Calculated properties

When LiInMo2O8 [C2/c] is calculated with r²SCAN, the electron m* at 18° relative to the a axis is 2.0 m₀, the electron effective mass along [010] is 6.0 m₀ and the electron effective mass m_e* at 18° from the (001) normal is 9.8 m₀.
We ran r²SCAN+rVV10 on C24H26Co [P-1] and found that its conduction-band effective mass at 4° to the b direction is 3.2 m₀, its m_e* (4° from [10−1]) is 7.2 m₀ and its m_e* (16° from [101]) is 24 m₀.
When RaMn2P2 [I4/mmm, tetragonal] is calculated with r²SCAN, the m_e* (∥ ab) is 0.33 m₀ and the electron effective mass along the c axis is 0.87 m₀.
We ran r²SCAN+rVV10 on C14H16N2O8Zn [P-1] and found that its effective mass of conduction electrons along a direction inclined 31° to the reciprocal lattice vector a* is 1.3 m₀ and its conduction-band effective mass along the [101] axis is 1.6 m₀.
When C13H21NaO4 [P1, triclinic] is calculated with r²SCAN+rVV10, the electron m* at 11° relative to the a axis is 1.8 m₀ and the m_e* at 12° from the (010) plane normal is 2.8 m₀.
When CsCaDyCl6 [P312, trigonal] is calculated with r²SCAN+rVV10, the m_e* (∥ ab) is 4.0 m₀ and the electron effective mass along the c axis is 8.7 m₀.
We ran r²SCAN+U on MnV4O12 [C2, monoclinic] and found that its electron effective mass along [010] is 3.2 m₀, its electron m* at 11° relative to the a axis is 4.1 m₀ and its electron effective mass m_e* at 11° from the (001) normal is 12 m₀.
When Cr3SeBr7 [P3m1] is calculated with r²SCAN+U+rVV10, the m_e* (∥ ab) is 0.94 m₀ and the electron effective mass along the c axis is 4.9 m₀.
When MnPtTiO6 [P-31c, trigonal] is calculated with r²SCAN+U, the m_e* (∥ ab) is 2.4 m₀ and the electron effective mass along the c axis is 1.5 m₀.
We ran r²SCAN+rVV10 on K3Ce2YS6 [C2/m, monoclinic] and found that its electron effective mass perpendicular to the ab plane is 1.1 m₀, its electron effective mass along a is 1.5 m₀ and its electron effective mass along [010] is 1.5 m₀.
We ran r²SCAN+rVV10 on K3La3USe8 [R-3m] and found that its m_e* (∥ ab) is 14 m₀.
We ran r²SCAN+U+rVV10 on KVAsI6 [P312, trigonal] and found that its m_e* (∥ ab) is 1.6 m₀ and its electron effective mass along the c axis is 0.93 m₀.